Calculated properties

| compound | space group | functional | result |
|---|---|---|---|
| Cd5S3Se2TeZn | Cm | DFT (PBEsol) | cell volume V (24 atoms) 628.5 Å³ |
| Mg2NbPt3Sb3 | Cc | DFT (r2SCAN) | unit-cell volume 744.5 Å³; number of formula units Z 4 |
| HfPt2 | I4/mmm | DFT (PBEsol) | cell volume V 101.1 Å³; number of atoms in the cell 6 |
| C4Ge3Si | Pm | optB88-vdW | volume of the unit cell 102.5 Å³; number of formula units Z 1; volume per atom 12.81 Å³ |
| Ba2PtAl2 | R-3m | hybrid DFT (HSE06) | unit cell volume (hexagonal axes, 15 atoms) 505.5 Å³ |
| bismuth tantalate | Cmmm | MACE-MPA-0 (machine-learned potential) | volume of the unit cell 174.7 Å³; number of formula units Z 2 |
| Ti3V | Cmcm | DFT (r2SCAN) | volume of the unit cell 259.8 Å³; number of atoms in the cell 16 |
| TaNbAsSb | Cm | DFT (PBEsol) | unit cell volume 301.8 Å³; number of formula units Z 4 |